{"compound": "NaCl-type ThC", "method": "HSEsol", "cell volume per atom [A^3/atom]": 19}